[LDA] V5WC3 (P3m1): cell volume = 95.93 Å³, number of atoms in the cell = 9
[HSE12] YZrB4 (P6/mmm): unit cell volume (Z = 1) = 65.93 Å³, volume per atom = 10.99 Å³
[r²SCAN] YFe3 (R-3m): conventional cell volume (hexagonal axes) = 566.7 Å³, number of atoms in the cell = 36, volume per atom = 15.74 Å³
[r²SCAN+rVV10] CuGa2AsS2 (I-4m2): conventional cell volume = 236.9 Å³, number of atoms in the cell = 12, volume per atom = 19.74 Å³
[LDA] indium(III) antimonide: volume of the conventional unit cell = 269.7 Å³, number of formula units Z = 4
[GGA-PBE] γ-TiFeH2 (Cmmm): unit-cell volume = 121.7 Å³, number of atoms in the cell = 16
[HSE06+D3] C9H10N2 (P21): unit-cell volume (42 atoms) = 385.2 Å³
[PET-MAD-S 1.6 (machine-learned potential)] SrCaNBr (R3m): unit cell volume (hexagonal axes, 12 atoms) = 269.5 Å³
[HSE06+D3(BJ)] rhodium dioxide (R-3m): unit-cell volume (hexagonal axes) = 101.1 Å³, number of formula units Z = 3
[GGA-PBEsol] InCu7O4 (C2/m): cell volume (Z = 2) = 331.3 Å³
[Tersoff (force field)] Si3C5 (P-43m): unit cell volume = 76.02 Å³, number of formula units Z = 1, volume per atom = 9.502 Å³
[r²SCAN] NaLi2BN2 (I4mm): volume of the unit cell (12 atoms) = 126.8 Å³
[PBEsol+D3] indium monotelluride (C2/m): unit cell volume (Z = 4) = 234.7 Å³
[GGA-PBEsol] InAlO3 (Cm): unit cell volume (Z = 4) = 222.1 Å³
[r²SCAN] Ru2GaGe (P4/mmm): cell volume = 54.08 Å³, number of formula units Z = 1
[GGA-PBEsol] HfTe2 (Pa-3): unit-cell volume = 344.5 Å³, number of formula units Z = 4
[r²SCAN+rVV10] Rb2SiAs2 (Ibam): cell volume = 633.2 Å³, number of atoms in the cell = 20, volume per atom = 31.66 Å³
[r²SCAN] TiMoSi4 (Cmmm): unit cell volume (Z = 2) = 163.9 Å³
[r²SCAN] MnPb2 (I4/mcm) (remark: not the ground state; doubtful): conventional cell volume (12 atoms) = 299.5 Å³
[r²SCAN] Ti2N2F (I4/mmm): cell volume V (10 atoms) = 105.1 Å³
[PET-OMat-S (machine-learned potential)] rock-salt LaSb (Fm-3m): unit cell volume (Z = 4) = 280.9 Å³, volume per atom = 35.11 Å³
[EAM (force field)] Fe2Pt5Ni3 (C2/m): unit cell volume = 253.8 Å³, number of atoms in the cell = 20
[PET-OMat-S (machine-learned potential)] Pt3Pd7 (Amm2): cell volume (20 atoms) = 306.9 Å³
[rVV10] divanadium pentasulfide (P21/m): conventional cell volume (Z = 2) = 291.6 Å³